{"formula": "Ba₃P₁₄(010)/Ca₂SnO₄(101) heterostructure", "xc": "r2SCAN+rVV10 with HSE06 band edges", "VBO (film relative to the substrate) [eV]": 1.73, "CBO (film relative to the substrate) [eV]": -0.31}
{"formula": "La2MoO6", "sg": "I41/acd", "xc": "r2SCAN shifted to the HSE06 gap", "n(0)": 2.08, "electronic dielectric constant": 4.35, "refractive index n (λ = 589 nm)": 2.14, "optical birefringence (λ → ∞)": 0.070, "birefringence (λ = 589 nm)": 0.080, "Abbe number (νd)": 28}